Crystal, Symmetry, Case, Functional, Remark, Result
K6InSb3, "P1, No. 1", -, r2SCAN+rVV10, -, In–Sb nearest-neighbor distance 2.79 Å; K–Sb nearest-neighbor distance 3.40 Å; shortest K–K bond length 3.44 Å
Ta5MnRu6, Immm, -, r²SCAN, -, calculated bandgap 0.00 eV
C2H20CuLi2N6O22P6 (001) surface, "P-1, No. 2", "terminated by H (out of LiH) over HN (out of HNO), H (out of CH), N, C (out of CH), O (out of HNO), H, Li (out of LiH) and HN, from the bulk band edges", r2SCAN+rVV10, -, surface ionisation energy 5.97 eV
Li4Be3O5 (051) surface, "Imm2, No. 44", -, r²SCAN, -, surface energy per unit area 0.96 J/m2
jadarite (NaLiHSiB3O8), -, -, rev-vdW-DF2, -, modulus of elasticity in shear (isotropic) 36.4 GPa; effective isotropic Young modulus Y 90.3 GPa; isotropic Poisson's ratio 0.240; elastic stiffness c11 122 GPa; elastic stiffness c12 29.8 GPa; elastic stiffness c13 14.1 GPa
Cs3ReO5, Cmcm, electrons, HSE06+SOC, -, highest power factor normalised by the relaxation time at 300 K 6.5 ×10¹⁰ W/(m K² s); highest power factor normalised by the relaxation time at 600 K 7.8 ×10¹⁰ W/(m K² s); highest power factor normalised by the relaxation time at 900 K 7.2 ×10¹⁰ W/(m K² s)
K2TlGaSe6, "Cm, No. 8", -, GGA-PBEsol, without LO-TO splitting, maximum zone-center phonon frequency (no LO-TO splitting) 196 cm^-1
clinokurchatovite (CaMgB2O5), -, -, r²SCAN, -, bulk modulus B 111 GPa